According to DFT-HSE06, Mo at the Al position in amorphous Al$_{50}$N$_{50}$ (remark: this method missed its lab check in oxides; a learned potential made the glass; often inside a band) has a trap level σ over sites (vertical transition +2 → +3, energies from E$_{v}$) of 0.16 eV and a trap level σ over sites (vertical transition 0 → -1, energies from E$_{v}$) of 0.45 eV.

According to DFT-HSE06, Se at the Al position in amorphous Al$_{40}$O$_{60}$ (remark: this method missed its lab check; a learned potential made the glass; only 3 of 6 sites gave a value) has a trap level σ over sites (vertical transition +1 → 0, energies from E$_{v}$) of 0.29 eV.

According to DFT-HSE06, Be on Hf's site in amorphous HfO2 (remark: this method missed its lab check; a learned potential made the glass; only 2 of 6 sites gave a value) has a trap level σ over sites (vertical transition -2 → -1, energies from E$_{v}$) of 0.04 eV.

At the DFT-HSE06 level, As at the Ge position in amorphous Ge$_{33.33}$O$_{66.67}$ (remark: this method missed its lab check; a learned potential made the glass) shows a trap level σ over sites (vertical transition 0 → +1, energies from E$_{v}$) of 0.46 eV and a trap level σ over sites (vertical transition -1 → 0, energies from E$_{v}$) of 0.63 eV.

At the DFT-HSE06 level, Sc on La's site in amorphous La2O3 (remark: this method missed its lab check; a learned potential made the glass) shows a trap level σ over sites (vertical transition +1 → 0, energies from E$_{v}$) of 0.50 eV.

At the DFT-HSE06 level, As at the N position in amorphous Si$_{42.86}$N$_{57.14}$ (remark: this method missed its lab check in oxides; a learned potential made the glass) shows a trap level σ over sites (vertical transition +1 → 0, energies from E$_{v}$) of 0.31 eV.

At the DFT-HSE06 level, Sr at the Hf position in amorphous Hf$_{16.67}$Si$_{16.67}$O$_{66.67}$ (remark: this method missed its lab check; a learned potential made the glass) shows a trap level σ over sites (vertical transition -1 → -2, energies from E$_{v}$) of 0.27 eV.